Computed values

Y4Mg5In (space group C2/m) by r2SCAN -> bulk resistivity times mean free path along the axis where the product is largest 26.6 ×10⁻¹⁶ Ω m², transport spin polarization Pt 2 %
hexagonal Y2Fe3Al14 (space group P63/mmc, No. 194) by r2SCAN -> bulk resistivity times mean free path along the axis where the product is largest 35.1 ×10⁻¹⁶ Ω m², transport spin polarization Pt 0.0 %